DFT results

NaCrSeS (R3m) was studied in r2SCAN shifted to the HSE06 gap, where its refractive index at long wavelengths equals 2.66, its electronic permittivity equals 7.08, its refractive index at 589 nm equals 3.06, its birefringence at long wavelengths equals 0.291, its birefringence at 589 nm equals 0.454 and its onset of direct absorption at 1 per μm equals 2.39 eV.

Within r2SCAN+rVV10 shifted to the HSE06 gap, lead magnesium tin chloride (PbMgSn2Cl8) (P2/m) is found to have a refractive index at long wavelengths of 2.04, an electronic permittivity of 4.15, a refractive index at 589 nm of 2.12, a birefringence at long wavelengths of 0.041, a birefringence at 589 nm of 0.038 and a Abbe number of 17.

SrCuO2(O2) (P-1) was studied in r2SCAN shifted to the HSE06 gap, where its refractive index at long wavelengths equals 2.22, its electronic permittivity equals 4.94, its refractive index at 589 nm equals 2.45, its birefringence at long wavelengths equals 0.554, its birefringence at 589 nm equals 0.697 and its Abbe number equals 5.3.

Y3Mg2VS8 (R-3m) was studied in r2SCAN shifted to the HSE06 gap, where its refractive index at long wavelengths equals 2.24, its electronic permittivity equals 5.02, its refractive index at 589 nm equals 2.37, its birefringence at long wavelengths equals 0.066, its birefringence at 589 nm equals 0.136 and its onset of direct absorption at 1 per μm equals 2.39 eV.